Calculated properties

When SrZn3 (Pmmn) is calculated with r2SCAN, the cell volume is 178.3 Å³, the number of formula units Z is 2 and the volume per atom is 22.29 Å³.
We ran PET-OMAD-S (machine-learned potential) on Al1 N3 Sc2 (No. 12) and found that its cell volume is 246.3 Å³ and its number of atoms in the cell is 24.
When C3 Hf1 N5 Zr7 (No. 8) is calculated with PBE, the cell volume (32 atoms) is 399.4 Å³.
When O9 Pb3 Ti2 Zr1 (No. 123) is calculated with PBE+U, the cell volume (Z = 1) is 199.8 Å³ and the volume per atom is 13.32 Å³.
We ran PET-OMAD-S+D3(BJ) (machine-learned potential) on wurtzite CdS (No. 186) and found that its cell volume is 96.16 Å³ and its number of formula units Z is 2.
We ran r2SCAN on Rb2Cr2O7 (P21/c) and found that its cell volume is 799.0 Å³ and its number of atoms in the cell is 44.
We ran r²SCAN+U on wolframite-type MnMoO4 and found that its cell volume is 137.3 Å³, its number of atoms in the cell is 12 and its volume per atom is 11.44 Å³.
When TiZrO4 (R-3m) is calculated with PBEsol, the cell volume (hexagonal axes) is 179.8 Å³ and the number of atoms in the cell is 18.
We ran PET-OMat-S (machine-learned potential) on Mn1 S2 Sc1 (No. 123) and found that its cell volume (Z = 1) is 69.44 Å³ and its volume per atom is 17.36 Å³.
When Fe2 Ta1 Zn1 (No. 225) is calculated with r2SCAN, the cell volume (Z = 4) is 215.0 Å³.
We ran PBEsol on Ti3Ni3PtBi4 (Cm) and found that its cell volume is 440.8 Å³ and its number of formula units Z is 2.
We ran optB88-vdW on Cd2 Ge1 Te4 (No. 82) and found that its cell volume (Z = 2) is 482.8 Å³.
When L12 ZrRh3 is calculated with r2SCAN, the cell volume is 60.68 Å³ and the number of atoms in the cell is 4.
We ran PET-OMAD-S+D3(BJ) (machine-learned potential) on Si5C4Ge (I-4) and found that its cell volume is 235.0 Å³ and its number of atoms in the cell is 20.
We ran MACE-MPA-0 (machine-learned potential) on Hf1 Nb1 O8 Zr2 (No. 115) and found that its cell volume (12 atoms) is 136.9 Å³.
We ran optB88-vdW on WSTe (R3m) and found that its cell volume (hexagonal axes, 9 atoms) is 199.1 Å³ and its volume per atom is 22.13 Å³.
When D024 HfPd3 (P63/mmc) is calculated with r²SCAN+rVV10, the cell volume is 249.4 Å³, the number of atoms in the cell is 16 and the volume per atom is 15.59 Å³.
When C1 O6 Si1 Sr2 (No. 155) is calculated with SevenNet-l3i5+D3(BJ) (machine-learned potential), the cell volume (hexagonal axes, 30 atoms) is 461.5 Å³.
We ran r2SCAN on O5 Pr2 S2 Ti2 (No. 139) and found that its cell volume (22 atoms) is 350.0 Å³ and its volume per atom is 15.91 Å³.
When O5 Sc2 Se1 (No. 39) is calculated with MACE-MPA-0+D3(BJ) (machine-learned potential), the cell volume is 807.4 Å³ and the number of atoms in the cell is 64.
We ran r2SCAN on Au2 Zn7 Zr3 (No. 166) and found that its cell volume (hexagonal axes) is 598.7 Å³ and its number of formula units Z is 3.
We ran PET-MAD-S 1.6 (machine-learned potential) on Ga2 In1 P1 Sb2 (No. 119) and found that its cell volume (12 atoms) is 332.1 Å³ and its volume per atom is 27.67 Å³.
When Al5 Cu3 (No. 12) is calculated with EAM (force field), the cell volume (16 atoms) is 214.4 Å³ and the volume per atom is 13.40 Å³.
When Ta1 W1 (No. 227) is calculated with EAM (force field), the cell volume is 268.2 Å³, the number of atoms in the cell is 16 and the volume per atom is 16.76 Å³.
We ran r2SCAN on Ni2 Ti3 Zn3 (No. 189) and found that its cell volume (Z = 1) is 114.1 Å³.
When C2 Nb1 Si1 (No. 156) is calculated with r2SCAN, the cell volume (Z = 1) is 49.32 Å³.
When Gd1 In5 Rh1 (No. 123) is calculated with PET-OMat-S (machine-learned potential), the cell volume is 165.8 Å³, the number of atoms in the cell is 7 and the volume per atom is 23.68 Å³.
When Rb2GeCl2F4 (C2/m) is calculated with r2SCAN, the cell volume is 371.9 Å³ and the number of formula units Z is 2.
When Co4 Ge3 Nb4 Si1 (No. 215) is calculated with OFR2, the cell volume (12 atoms) is 178.4 Å³ and the volume per atom is 14.86 Å³.
When Ga3 In2 P4 Sb1 (No. 160) is calculated with r²SCAN+D3(BJ)-ATM, the cell volume (hexagonal axes) is 715.6 Å³ and the number of formula units Z is 3.
When ZrPtIn (P63/mmc) is calculated with PET-OMAD-S (machine-learned potential), the cell volume is 113.6 Å³ and the number of atoms in the cell is 6.
When D019 Mn3Ge is calculated with r²SCANh, the cell volume (8 atoms) is 124.0 Å³ and the volume per atom is 15.50 Å³.